First-principles data

compound & symmetry & functional & remark & result \\
\hline
monoclinic Cd$_{2}$Zn$_{3}$O$_{5}$ & Cm & MACE-MPA-0 (machine-learned potential) & - & unit cell volume 280.6 Å³; number of formula units Z 2; volume per atom 14.03 Å³ \\
trigonal SrZn$_{2}$CO & P3m1 & PBEsol & - & unit cell volume (Z = 1) 71.48 Å³ \\
Cu2TiSnO6 & R3 & PBE & doubtful & unit cell volume (hexagonal axes, Z = 3) 336.8 Å³ \\
trigonal CaSc$_{2}$Zr$_{6}$C$_{4}$O$_{8}$ & P$\bar{3}$m1 & r²SCAN & - & unit cell volume (Z = 1) 304.7 Å³ \\
trigonal Ga$_{2}$AsS$_{2}$ & P$\bar{3}$m1 & r²SCAN+rVV10 & - & unit cell volume 225.2 Å³; number of atoms in the cell 10 \\
monoclinic Ge$_{2}$Si$_{3}$ & C2/m & SevenNet-l3i5 (machine-learned potential) & - & unit cell volume 433.7 Å³; number of atoms in the cell 20 \\
triclinic C$_{16}$H$_{14}$N$_{4}$OS & P$\bar{1}$ & r²SCAN+rVV10 & - & unit cell volume (Z = 2) 707.8 Å³ \\
TiSi & Cmmm & PBEsol & - & unit cell volume (4 atoms) 56.49 Å³; volume per atom 14.12 Å³ \\